V₅K₃Se₁₀ (P1) by DFT (PBE) → theoretical least direct gap 0.20 eV